Compound  Space group  Case  experiment  Theory  Remark  Result
tetragonal strontium palladium indium antimonide Sr2Pd4In3Sb  P-4m2  -  -  r²SCAN  -  ⟨q_Bader⟩(Sr) 1.44 e; ⟨q_Bader⟩(Pd) -0.88 e; ⟨q_Bader⟩(In) 0.27 e; ⟨q_Bader⟩(Sb) -0.18 e
Na2LiSbCl6  R3  -  -  HSE  -  calculated smallest direct band-gap energy E_g,dir 4.41 eV; calculated band gap in the presence of spin-orbit coupling 4.01 eV; calculated minimum direct band gap with spin-orbit coupling 4.19 eV
tetragonal intermetallic Sc2RhGa  P4/mmm  -  -  r²SCAN  -  g(E_F) 0.51 per eV per atom
antiperovskite Mn3PdN  -  neutral point defect v_N, at the N-rich extreme  -  r²SCAN  -  ΔE_f without atomic relaxation 1.91 eV; ΔM_tot 0.0 μ_B
NBrCl  P-1  -  -  HSE06+D3  -  lowest zone-centre optic mode frequency (negative when imaginary) -126.1 cm^-1
tetragonal intermetallic IrPt8  I4/mmm  -  -  r²SCAN  metallic, and in good metals electrons carry most of the heat  B/G 3.74; longitudinal wave speed c_L 4.15 km/s; shear sound velocity 1.84 km/s; average acoustic velocity 2.08 km/s; Debye temperature 250 K; minimum phonon thermal conductivity 0.71 W/mK
La4Ni2Zn3  P2/m  (100) surface, ending in Zn over La  -  r²SCAN  -  work function 2.94 eV
orthorhombic sodium bismuth rhodium oxide NaBiRhO4  Imma  -  -  r²SCAN  -  atomic volume 14.2 Å^3/atom
monoclinic lutetium yttrium oxide LuY15O24  C2  -  -  r²SCAN  -  position of the strongest infrared absorption band 363 cm^-1; band strength A of the most intense IR absorption 4111 km/mol; total IR intensity 33337 km/mol; maximum polar LO phonon wavenumber 621 cm^-1
blue gold (AuIn2)  -  -  Debye temperature = 187 K  r2SCAN+rVV10  -  longitudinal sound speed c_l 3.25 km/s; transverse sound velocity 1.52 km/s; Debye temperature 178 K
orthorhombic In1 Mg2 N4 Sb1  Pmn21  point defect C_N, 2a site at (0, 0.35, 0.1)  -  DD-RSH-CAM  -  (+3/+2) CTL above the VBM 1.40 eV; (+3/+2) CTL below the CBM 1.29 eV; (0/−1) CTL above the VBM 2.21 eV; (0/−1) CTL below the CBM 0.48 eV
Ge/Si heterojunction, strained to Ge (110)  -  -  the interface of Ge with Si: conduction band offset = 0.16 eV (Si's edge is the higher, average over several interfaces, amorphous or crystalline overlayers, photoemission); the interface of Si with Ge: valence band offset = 0.81 eV (Ge's edge is the higher, (001) face, pseudomorphic, Ge strained to cubic Si, in situ XPS)  HSE06 + SOC  -  conduction band offset (Si relative to Ge) -0.447 eV; valence band offset (Ge relative to Si) 0.576 eV; calculated E_g(Ge) 0.716 eV; calculated E_g(Si) 0.845 eV
triclinic C10H14N2O5  P1  -  -  r2SCAN+rVV10  -  energy above hull (E_hull) 185 meV atom⁻¹; E_coh per atom 4.72 eV/atom; density 1.54 g/cm^3
orthorhombic Ba1 P4 Te2  Pnma  -  -  r2SCAN+rVV10 with HSE06 band edges  -  n-type Fermi-level limit below the conduction band edge 0.14 eV
zinc-blende InP  F-43m  Se on P's site next to a vacancy of In  -  HSE  Se_P–v_In(+1) can rearrange into a lower defect; Se_P–v_In can rearrange into a lower defect; v_In(0) can rearrange into a lower defect; the host may rearrange around v_In(0); v_In can rearrange into a lower defect  E_b (isolated defects minus complex) for Se_P• + v_In× → (Se_P–v_In)• 0.45 eV
weberite-type Y3TaO7  C2221  -  -  EV93  -  average ε_∞ 4.359; mean long-wavelength refractive index 2.088